{"formula": "Cu3Os4O12", "sg": "Im-3", "xc": "r2SCAN+U", "maximum local magnetic moment [μ_B]": 0.84, "magnetization [T]": 0.00, "Fermi-level spin polarization magnitude [%]": 0.00}
{"formula": "Li2TlNbO4", "sg": "#121", "xc": "MS-PBEl", "calculated minimum direct energy gap [eV]": 3.601}
{"formula": "CdSeO3·H2O", "sg": "#62", "xc": "r2SCAN+rVV10", "energy above hull (E_hull) [meV atom⁻¹]": 11, "cohesive energy (E_coh) [eV per atom]": 3.63, "mass density [g/cc]": 4.52, "measured": "CdSeO3(H2O) (orthorhombic): density = 4.355 g/cm³ (calculated from X-ray cell)"}
{"formula": "Sb2Te3", "sg": "C2/m", "case": "Mg on Sb's site, site 4i at 0.24 0 0.68, in the growth that favours it most", "xc": "r2SCAN+rVV10 with HSE06 band edges", "formation energy at the VBM for charge state +1 [eV]": 0.33, "formation energy at the VBM for charge state -1 [eV]": 0.65}
{"formula": "Al2Si2O7", "sg": "#15", "xc": "r²SCAN", "dominant Raman mode frequency [cm⁻¹]": 492, "percentage of the total Raman spectral area in the strongest line": 24, "scattering efficiency per unit path length and solid angle of the strongest Raman peak [×10⁻⁹ per cm per sr]": 13, "Raman scattering efficiency integrated over the whole spectrum [×10⁻⁹ per cm per sr]": 54, "Tr(ε∞)/3": 2.71}
{"formula": "LaMgNi2As2", "sg": "#164", "xc": "r²SCAN", "V/N [A^3/atom]": 17.3}
{"formula": "Zr2CoRh", "sg": "#11", "xc": "r²SCAN", "remark": "metallic, and in good metals electrons carry most of the heat", "ratio of bulk to shear moduli (K/G)": 2.97, "longitudinal wave velocity [km/s]": 5.02, "transverse sound velocity [km/s]": 2.42, "average speed of sound [km/s]": 2.72, "characteristic Debye temperature Θ [K]": 314, "minimum lattice thermal conductivity κ_min [W m-1 K-1]": 0.82}
{"formula": "BaCr(AsO4)2", "sg": "#12", "case": "at 300 K", "xc": "r2SCAN+U", "intragrain lattice thermal conductivity along a for a grain size of 100 nm [W m-1 K-1]": 1.9, "lattice thermal conductivity κL of an individual 100 nm crystallite along the b axis [W m-1 K-1]": 3.3, "κL ∥ c (within one 100 nm grain) [W m-1 K-1]": 1.4}
{"formula": "Cs3Y3PuO8", "sg": "#166", "xc": "r²SCAN", "closest Pu–O contact distance [angstrom]": 2.25, "closest Y–O contact distance [angstrom]": 2.31, "closest Cs–O contact distance [angstrom]": 3.11}
{"formula": "wurtzite ZnO", "sg": "P63mc", "case": "Li on Zn's site next to Mg on Zn's site", "xc": "HSE06", "remark": "a level of Li_Zn(0) may be missing; Li_Zn probably holds its hole too weakly here", "binding energy Eb (Fermi energy at the valence band edge, positive if bound) [eV]": 0.00, "binding energy Eb (neutral pair from neutral constituents, positive if bound) [eV]": 0.00}
{"formula": "PaSnCl6", "sg": "#148", "case": "119Sn Mössbauer spectroscopy", "xc": "r2SCAN+rVV10", "isomer shift at Sn nuclei (CaSnO3 or SnO2 standard) [mm/s]": 4.35, "Mössbauer quadrupole splitting of tin [mm/s]": 0.01, "zz component of the Sn electric-field-gradient tensor in its principal axis system [×10²¹ V/m²]": -0.101, "asymmetry parameter η of the Sn EFG tensor": 0.00}
{"formula": "GaAs/InAlAs (25% In) heterojunction, pseudomorphic on GaAs(001)", "xc": "HSE06 with spin–orbit coupling", "conduction band step from GaAs to In0.25Al0.75As [eV]": 0.174, "valence band step from In0.25Al0.75As to GaAs [eV]": 0.312, "calculated Eg(GaAs) [eV]": 1.304, "calculated Eg(In0.25Al0.75As) [eV]": 1.791}
{"formula": "ZnMnF5", "sg": "#15", "xc": "HSE06", "calculated E_gap [eV]": 3.86}
{"formula": "K2HgMnCl6", "sg": "#2", "xc": "HSE06", "calculated E_gap [eV]": 2.37}
{"formula": "VWAl", "sg": "#107", "xc": "r2SCAN+SOC", "calculated E_gap [eV]": 0.00}
{"formula": "SrNi12B6", "sg": "R-3m", "xc": "r²SCAN", "spectral reflectance R(λ) at 450 nm [%]": 48, "spectral reflectance R(λ) at 550 nm [%]": 53, "spectral reflectance R(λ) at 633 nm [%]": 60, "spectral reflectance R(λ) at 650 nm [%]": 60}
{"formula": "C22H8F14N2O4", "sg": "#2", "xc": "r2SCAN+rVV10", "energy above hull (E_hull) [meV atom⁻¹]": 204, "cohesive energy (E_coh) [eV per atom]": 5.25, "mass density [g/cc]": 2.10}
{"formula": "La2Ni4AgSb3", "sg": "#115", "xc": "r²SCAN", "spectral reflectance R(λ) at 450 nm [%]": 41, "spectral reflectance R(λ) at 550 nm [%]": 46, "spectral reflectance R(λ) at 633 nm [%]": 47, "spectral reflectance R(λ) at 650 nm [%]": 48}
{"formula": "C14H11N3S2", "sg": "#2", "xc": "r2SCAN+rVV10", "energy above hull (E_hull) [meV atom⁻¹]": 234, "cohesive energy (E_coh) [eV per atom]": 5.10, "mass density [g/cc]": 1.58}
{"formula": "UCu2Si2", "sg": "#139", "xc": "r²SCAN", "bare Drude plasma energy [eV]": 2.69, "minimum unscreened ħω_p over polarizations [eV]": 2.06, "energy of the lowest plasmon mode [eV]": 16.54, "opaque-surface solar absorptance α_sol [%]": 47, "T_lum (film thickness 10 nm) [%]": 24, "spectral extent of optical hyperbolicity [eV]": 0.00}
{"formula": "ScCoGa3", "sg": "#221", "xc": "r²SCAN", "elastic constant C11 [GPa]": 166, "elastic constant C12 [GPa]": 77.6, "elastic constant C44 [GPa]": 80.5}
{"formula": "ordered Hf0.5Zr0.5O2", "sg": "#7", "case": "complex of W replacing Hf and Si replacing Hf (W_Hf–Si_Hf), an ordered alloy", "xc": "HSE06", "remark": "some electrons of Si_Hf–W_Hf(-6) may be the host's own; Si_Hf–W_Hf(-6) may not be converged; the host may rearrange around Si_Hf–W_Hf(-6); shallow levels aren't counted", "lowest charge at which the defect is stable [e]": -6}
{"formula": "Bi2Ti2O7", "sg": "C2/m", "case": "V on Ti's site", "xc": "r2SCAN with HSE06 band edges", "emission bandwidth at 300 K for hole capture by a center of charge 0 [eV]": 0.67}
{"formula": "Zn2SiO4 (zinc silicate)", "sg": "#148", "case": "(10-11) face, outermost layer O (out of 3 O), subsurface Zn, Si, O, Zn (out of ZnO) and 2 O, from the bulk band edges", "xc": "r²SCAN", "surface ionization potential [eV]": 7.88}
{"formula": "CaOF", "sg": "C2/m", "case": "Cl substituting for O, 1 in 8", "xc": "r2SCAN+D4", "remark": "doubtful", "calculated largest energy gap near the Fermi level [eV]": 2.071}
{"formula": "CeBrCl3", "sg": "#12", "xc": "r2SCAN+rVV10", "closest Ce–Cl contact distance [angstrom]": 2.66, "closest Ce–Br contact distance [angstrom]": 2.79}
{"formula": "AgIn3P2Se2", "sg": "#115", "case": "Se antisite on the P site (Se_P)", "xc": "HSE06", "donor level (1+/0) above Ev [eV]": 0.93, "donor level (1+/0) below Ec [eV]": 0.01}
{"formula": "ScInO3", "sg": "#194", "xc": "r²SCAN", "mean atoms-in-molecules (AIM) charge on Sc [e]": 2.07, "mean atoms-in-molecules (AIM) charge on In [e]": 1.96, "mean atoms-in-molecules (AIM) charge on O [e]": -1.34}
{"formula": "LiInO2 (lithium indium oxide)", "sg": "#141", "xc": "HSE06", "E_f [eV per atom]": -1.77}
{"formula": "3C-silicon carbide", "sg": "#216", "case": "vanadium replacing Si", "xc": "r2SCAN with HSE06 band edges", "remark": "further charges may be stable", "donor level (1+/0) above Ev [eV]": 1.40, "donor level (1+/0) below Ec [eV]": 0.83, "measured": "SiC (3C, F-43m): defect level above the valence band = 1.7 eV (for V, donor, optical photoionization threshold, p-type, photo-EPR), defect level below the conduction band = 0.66 eV (for V, 300 K, donor)"}
{"formula": "BaSrCa2Zn4Ge4", "sg": "C2/m", "case": "on the lattice of BaSrCa2Zn4Sn4", "xc": "LDA", "remark": "doubtful: it relaxed to a cell whose proportions differ from the given one's by over 8%", "DOS within ~0.4 eV of EF [states/eV per atom]": 0.247}
{"formula": "VCu2Au", "sg": "#123", "xc": "r²SCAN", "V/N [A^3/atom]": 14.1}